La₈CuSn₂ (C2/m, no. 12) by DFT (r2SCAN) → total magnetic moment per formula unit 0.00 μB
LiPb₂F₅ (Cmc2₁, no. 36) by r²SCAN+rVV10 → M_tot per f.u. 0.00 μB
Mg3Al3N5 (R3m) by DFT (r2SCAN) → total spin moment 0.00 μB per formula unit
Co3Cu2 (R-3m) by TM (remark: another spin order may be lower) → magnetic moment per formula unit 5.01 μB
ZrNiAl-type GdPdAl by optPBE-vdW → M_tot per f.u. 7.09 μB
KCuTe₂Se₂ (P2₁2₁2₁, no. 19) by DFT (r2SCAN) → magnetic moment 0.00 μB/formula unit
AgCuAl₂S₄ (I-42m, no. 121) by DFT (r2SCAN) → net moment 0.00 μB/formula unit
Hg₂NiF₆ (P-3, no. 147) by r²SCAN+U+rVV10 → magnetic moment 0.00 μB per formula unit
AcTe (Fm-3m) by DFT (PBEsol) → total spin moment 0.00 μB per formula unit
cubic perovskite TlMnCl₃ (Pm-3m, no. 221) by rev-vdW-DF2 (remark: in its own antiferromagnetic order) → magnetic moment per formula unit 0.00 μB
NaAcS₂ (R-3m, no. 166) by r²SCAN+rVV10 → magnetic moment 0.00 μB/formula unit
FeCo₃AlSi (P3m1, no. 156) by DFT (r2SCAN) → magnetic moment 6.0 μB/formula unit
Co2Pt2Cu3 (R3m) by GAM (remark: another spin order may be lower) → total magnetic moment per formula unit 3.84 μB
Mn₂Sc₂O₇ (Fd-3m, no. 227) by DFT (r2SCAN) → M_tot per f.u. 6.00 μB
Ti₅Fe₂GeC₅ (P4/mmm, no. 123) by DFT (PBEsol) → net magnetic moment 0.00 μB/formula unit
MoReS₂Se₂ (P-6m2, no. 187) by DFT-LDA → total magnetic moment 0.00 μB/formula unit
Er₂Zr₂O₇ (C2/m, no. 12) by DFT (PBEsol) (remark: another spin order may be lower) → net magnetic moment 6.00 μB/formula unit
IrAl₂BiO₈ (Cmmm, no. 65) by hybrid DFT (HSE06) (remark: another spin order may be lower) → M_tot per f.u. 1.99 μB
SiN₂ (Pa-3, no. 205) by r²SCAN+rVV10 → magnetic moment 0.00 μB per formula unit
LiSr3CeMgCd4As7 (R3m) by DFT (PBEsol) → total magnetization 0.00 μB per formula unit
beta-V₂N by DFT (r2SCAN) → total magnetization 0.00 μB per formula unit
CuCrO₄ (Cmcm, no. 63) by r²SCAN+rVV10 → net moment per formula unit 0.00 μB
Ba3Ge4 (P42/mnm) by DFT (PBEsol) → total spin moment per formula unit 0.00 μB
Ba6Re2N6O (R-3) by DFT-LDA → magnetic moment 0.00 μB per formula unit